DFT results

ordered Sn0.25Ge0.5625Si0.1875 (space group P3m1) by GFN1-xTB (tight binding) -> unit cell volume 412.6 Å³, number of atoms in the cell 16